Simulation summary

Compound	Symmetry	Theory	Result
Sr₂HfZrO₆ (strontium hafnium zirconium oxide)	Fm3̄m, cubic	DFT-PBEsol	cell volume V (40 atoms) 557.4 Å³; volume per atom 13.93 Å³
strontium peroxide (SrO₂)	Cmcm, orthorhombic	r2SCAN+D4	cell volume V 206.6 Å³; number of atoms in the cell 12
FeRh₂S₄ (iron rhodium sulfide)	P1̄, triclinic	PET-OMat-S (machine-learned potential)	cell volume V 113.5 Å³; number of atoms in the cell 7
intermetallic TiPd₂In	Fm3̄m, cubic	DFT-HSE06	cell volume V (Z = 4) 261.8 Å³
intermetallic Au₂AgPd₅In₂	Pm, monoclinic	DFT-PBE	cell volume V (10 atoms) 175.2 Å³
In₆GaP₇ (indium gallium phosphide)	R3m, rhombohedral	DFT-r2SCAN	cell volume V (hexagonal axes) 1049 Å³; number of formula units Z 3
intermetallic Mg₃YScCo₂	C2/m, monoclinic	SevenNet-l3i5 (machine-learned potential)	cell volume V 580.0 Å³; number of formula units Z 4
Ti₄NbN₅ (titanium niobium nitride)	Fmmm, orthorhombic	DFT-r2SCAN	cell volume V 392.0 Å³; number of formula units Z 4
Ni₂V₄O₉ (nickel vanadium oxide)	Cc, monoclinic	r2SCAN+U	cell volume V (Z = 4) 594.6 Å³
La2FeVO6	P21/c	r2SCAN+U	cell volume V 244.0 Å³; number of formula units Z 2
PbCu₂GeO₄	I222, orthorhombic	DFT-PBEsol	cell volume V (16 atoms) 205.7 Å³
ScAuO₃ (scandium gold oxide)	Cmmm, orthorhombic	MACE-MPA-0 (machine-learned potential)	cell volume V (Z = 4) 270.2 Å³
intermetallic Sc₂CoAg	P4/mmm, tetragonal	DFT-HSE06	cell volume V 73.63 Å³; number of formula units Z 1
C₃H₇NO₂	P1̄, triclinic	HSE06+D3	cell volume V 233.8 Å³; number of formula units Z 2
Ge2Si	Imm2	GFN1-xTB (tight binding)	cell volume V (12 atoms) 282.4 Å³
HfNbN2	P4/mmm	DFT-PBEsol	cell volume V 43.63 Å³; number of formula units Z 1; volume per atom 10.91 Å³
Th₃C₅ (thorium carbide)	C2, monoclinic	r2SCAN+rVV10	cell volume V (16 atoms) 263.0 Å³; volume per atom 16.44 Å³
intermetallic NiCu₆	C2/m, monoclinic	SevenNet-l3i5 (machine-learned potential)	cell volume V (Z = 2) 163.0 Å³
intermetallic Pd₈Pt₂Zn	C2/m, monoclinic	DFT-r2SCAN	cell volume V 325.8 Å³; number of formula units Z 2
2H-VSe2	P63/mmc	r2SCAN+rVV10	cell volume V (6 atoms) 123.0 Å³
BaGeSi	P2₁3, cubic	DFT-PBEsol	cell volume V (Z = 4) 313.5 Å³; volume per atom 26.12 Å³
ScGaF₆ (scandium gallium fluoride)	Fm3̄m, cubic	DFT-PBEsol	cell volume V (32 atoms) 473.3 Å³; volume per atom 14.79 Å³
chalcopyrite copper gallium diselenide	-	PBEsol+D3(BJ)	cell volume V 345.4 Å³; number of atoms in the cell 16
Y₂SbO₅	P1̄, triclinic	r2SCAN+rVV10	cell volume V (Z = 8) 865.3 Å³